Calculated properties

Calculations on CsLaTiS4 [P212121] with r2SCAN+rVV10 yield an electric field gradient V_zz at Cs of 5.28 ×10²¹ V/m², an electric field gradient asymmetry η at the cesium nucleus of 0.61, a Cs quadrupolar coupling constant C_Q (absolute value) of 0.438 MHz, a highest-frequency Cs NQR line of 0.090 MHz, an electric field gradient V_zz at La of 6.31 ×10²¹ V/m² and an electric field gradient asymmetry η at the lanthanum nucleus of 0.63. Calculations on trigonal Mo2InCsO8 [P-3m1] with r²SCAN yield an electric field gradient V_zz at Cs of -4.67 ×10²¹ V/m², an electric field gradient asymmetry η at the cesium nucleus of 0.00, a Cs quadrupolar coupling constant C_Q (absolute value) of 0.387 MHz, a highest-frequency Cs NQR line of 0.083 MHz, an electric field gradient V_zz at In of -1.48 ×10²¹ V/m² and an electric field gradient asymmetry η at the indium nucleus of 0.00. With r2SCAN+rVV10, we obtain for monoclinic YK2SbSe4 [P2/m] an electric field gradient V_zz at Y of 1.66 ×10²¹ V/m², an electric field gradient asymmetry η at the yttrium nucleus of 0.27, an electric field gradient V_zz at Sb of 1.88 ×10²¹ V/m², an electric field gradient asymmetry η at the antimony nucleus of 0.65, a Sb quadrupolar coupling constant C_Q (absolute value) of 24.7 MHz and a highest-frequency Sb NQR line of 6.92 MHz. Calculations on monoclinic TlSbH2F8 [C2/m] with r2SCAN+rVV10 yield an electric field gradient V_zz at Tl of -6.91 ×10²¹ V/m², an electric field gradient asymmetry η at the thallium nucleus of 0.99, an electric field gradient V_zz at Sb of -2.88 ×10²¹ V/m², an electric field gradient asymmetry η at the antimony nucleus of 0.28, a Sb quadrupolar coupling constant C_Q (absolute value) of 37.8 MHz and a highest-frequency Sb NQR line of 11.2 MHz. Calculations on orthorhombic NH4VO3 [Pbcm] with r2SCAN+rVV10 yield an electric field gradient V_zz at N of 0.85 ×10²¹ V/m², an electric field gradient asymmetry η at the nitrogen nucleus of 0.76, a N quadrupolar coupling constant C_Q (absolute value) of 0.418 MHz, a highest-frequency N NQR line of 0.393 MHz, an electric field gradient V_zz at V of -2.84 ×10²¹ V/m² and an electric field gradient asymmetry η at the vanadium nucleus of 0.69. With r2SCAN+U, we obtain for BaMnPuO6 [P-31c] an electric field gradient V_zz at Ba of -12.6 ×10²¹ V/m², an electric field gradient asymmetry η at the barium nucleus of 0.20, a Ba quadrupolar coupling constant C_Q (absolute value) of 71.8 MHz, a highest-frequency Ba NQR line of 36.1 MHz, an electric field gradient V_zz at Mn of -1.22 ×10²¹ V/m² and an electric field gradient asymmetry η at the manganese nucleus of 0.65. With r²SCAN, we obtain for tetragonal Pt9TiZr2 [P4/mmm] an electric field gradient V_zz at Zr of 0.09 ×10²¹ V/m², an electric field gradient asymmetry η at the zirconium nucleus of 0.00, a Zr quadrupolar coupling constant C_Q (absolute value) of 0.394 MHz, a highest-frequency Zr NQR line of 0.118 MHz and an electric field gradient V_zz at Ti of -0.04 ×10²¹ V/m². Calculations on monoclinic CdRuLi2H6 [Cm] with r²SCAN yield an electric field gradient V_zz at Li of -0.34 ×10²¹ V/m², an electric field gradient asymmetry η at the lithium nucleus of 0.23, a Li quadrupolar coupling constant C_Q (absolute value) of 0.327 MHz, a highest-frequency Li NQR line of 0.165 MHz, an electric field gradient V_zz at Ru of 8.03 ×10²¹ V/m² and an electric field gradient asymmetry η at the ruthenium nucleus of 0.95. With r2SCAN+rVV10, we obtain for orthorhombic Au2Cs2GeS4 [Fddd] an electric field gradient V_zz at Cs of -4.21 ×10²¹ V/m², an electric field gradient asymmetry η at the cesium nucleus of 0.47, a Cs quadrupolar coupling constant C_Q (absolute value) of 0.349 MHz, a highest-frequency Cs NQR line of 0.073 MHz, an electric field gradient V_zz at Ge of 1.26 ×10²¹ V/m² and an electric field gradient asymmetry η at the germanium nucleus of 0.20. Calculations on monoclinic Hg4SiSe6 [Cc] with r2SCAN+rVV10 yield an electric field gradient V_zz at Si of -0.82 ×10²¹ V/m². With r²SCAN, we obtain for rhombohedral GaNi8Zr3 [R3m] an electric field gradient V_zz at Ga of -0.15 ×10²¹ V/m², an electric field gradient asymmetry η at the gallium nucleus of 0.00, a Ga quadrupolar coupling constant C_Q (absolute value) of 0.602 MHz and a highest-frequency Ga NQR line of 0.301 MHz. With r²SCAN, we obtain for hexagonal AlTi4MgN2 [P-6m2] an electric field gradient V_zz at Mg of -1.83 ×10²¹ V/m², an electric field gradient asymmetry η at the magnesium nucleus of 0.00, a Mg quadrupolar coupling constant C_Q (absolute value) of 8.83 MHz, a highest-frequency Mg NQR line of 2.65 MHz, an electric field gradient V_zz at Al of -4.25 ×10²¹ V/m² and an electric field gradient asymmetry η at the aluminum nucleus of 0.00. Calculations on monoclinic SmKGeSe4 [P21] with r2SCAN+rVV10 yield an electric field gradient V_zz at K of 0.85 ×10²¹ V/m², an electric field gradient asymmetry η at the potassium nucleus of 0.25, a K quadrupolar coupling constant C_Q (absolute value) of 1.23 MHz, a highest-frequency K NQR line of 0.623 MHz, an electric field gradient V_zz at Ge of -2.15 ×10²¹ V/m² and an electric field gradient asymmetry η at the germanium nucleus of 0.84. With r²SCAN, we obtain for rhombohedral Be9Ta2Ti [R-3m] an electric field gradient V_zz at Ti of -2.57 ×10²¹ V/m², an electric field gradient asymmetry η at the titanium nucleus of 0.05, a Ti quadrupolar coupling constant C_Q (absolute value) of 15.3 MHz, a highest-frequency Ti NQR line of 3.29 MHz, an electric field gradient V_zz at Ta of 15.6 ×10²¹ V/m² and an electric field gradient asymmetry η at the tantalum nucleus of 0.01. With r²SCAN, we obtain for monoclinic Fe2SrGe2 [C2/m] an electric field gradient V_zz at Sr of -2.04 ×10²¹ V/m², an electric field gradient asymmetry η at the strontium nucleus of 0.12, a Sr quadrupolar coupling constant C_Q (absolute value) of 15.1 MHz, a highest-frequency Sr NQR line of 2.51 MHz, an electric field gradient V_zz at Fe of -1.37 ×10²¹ V/m² and an electric field gradient asymmetry η at the iron nucleus of 0.82. With r²SCAN, we obtain for tetragonal BiZn2Sc5 [I4/mcm] an electric field gradient V_zz at Zn of -4.45 ×10²¹ V/m², an electric field gradient asymmetry η at the zinc nucleus of 0.50, a Zn quadrupolar coupling constant C_Q (absolute value) of 13.1 MHz, a highest-frequency Zn NQR line of 3.77 MHz, an electric field gradient V_zz at Bi of -12.9 ×10²¹ V/m² and an electric field gradient asymmetry η at the bismuth nucleus of 0.00. Calculations on orthorhombic Mn4Zr3Ge4 [Immm] with r²SCAN yield an electric field gradient V_zz at Mn of -2.57 ×10²¹ V/m², an electric field gradient asymmetry η at the manganese nucleus of 0.51, a Mn quadrupolar coupling constant C_Q (absolute value) of 20.5 MHz and a highest-frequency Mn NQR line of 5.89 MHz. With r2SCAN+U, we obtain for monoclinic CrMnF4 [P21/c] an electric field gradient V_zz at Mn of -3.44 ×10²¹ V/m², an electric field gradient asymmetry η at the manganese nucleus of 0.49, a Mn quadrupolar coupling constant C_Q (absolute value) of 27.4 MHz, a highest-frequency Mn NQR line of 7.89 MHz, an electric field gradient V_zz at Cr of -4.73 ×10²¹ V/m² and an electric field gradient asymmetry η at the chromium nucleus of 0.05. With r²SCAN, we obtain for hexagonal Sn3RhNi2Sc3 [P-62m] an electric field gradient V_zz at Sc of 0.56 ×10²¹ V/m², an electric field gradient asymmetry η at the scandium nucleus of 0.51, a Sc quadrupolar coupling constant C_Q (absolute value) of 2.96 MHz, a highest-frequency Sc NQR line of 0.616 MHz, an electric field gradient V_zz at Ni of 4.93 ×10²¹ V/m² and an electric field gradient asymmetry η at the nickel nucleus of 0.00. Calculations on monoclinic FeCoYO5 [P21/c] with r2SCAN+U yield an electric field gradient V_zz at Y of 5.12 ×10²¹ V/m², an electric field gradient asymmetry η at the yttrium nucleus of 0.72, an electric field gradient V_zz at Co of -15.4 ×10²¹ V/m², an electric field gradient asymmetry η at the cobalt nucleus of 0.25, a Co quadrupolar coupling constant C_Q (absolute value) of 156 MHz and a highest-frequency Co NQR line of 33.2 MHz. With r²SCAN, we obtain for Sc2WFe5B2 [P4/mbm] an electric field gradient V_zz at Sc of 3.37 ×10²¹ V/m², an electric field gradient asymmetry η at the scandium nucleus of 0.44, a Sc quadrupolar coupling constant C_Q (absolute value) of 17.9 MHz, a highest-frequency Sc NQR line of 3.76 MHz, an electric field gradient V_zz at W of 3.96 ×10²¹ V/m² and an electric field gradient asymmetry η at the tungsten nucleus of 0.00. With r²SCAN, we obtain for orthorhombic Al4CuPtY2 [Amm2] an electric field gradient V_zz at Cu of 2.60 ×10²¹ V/m², an electric field gradient asymmetry η at the copper nucleus of 0.35, a Cu quadrupolar coupling constant C_Q (absolute value) of 13.8 MHz and a highest-frequency Cu NQR line of 7.06 MHz. Calculations on tetragonal Y4Sr2Sb3N2 [I4/mmm] with r2SCAN+rVV10 yield an electric field gradient V_zz at Sr of -5.67 ×10²¹ V/m², an electric field gradient asymmetry η at the strontium nucleus of 0.00, a Sr quadrupolar coupling constant C_Q (absolute value) of 41.8 MHz, a highest-frequency Sr NQR line of 6.97 MHz, an electric field gradient V_zz at Y of -19.4 ×10²¹ V/m² and an electric field gradient asymmetry η at the yttrium nucleus of 0.03. Calculations on triclinic Np2AgTl2Se6 [P-1] with r2SCAN+rVV10 yield an electric field gradient V_zz at Tl of -7.40 ×10²¹ V/m², an electric field gradient asymmetry η at the thallium nucleus of 0.53, an electric field gradient V_zz at Ag of -1.55 ×10²¹ V/m² and an electric field gradient asymmetry η at the silver nucleus of 0.93.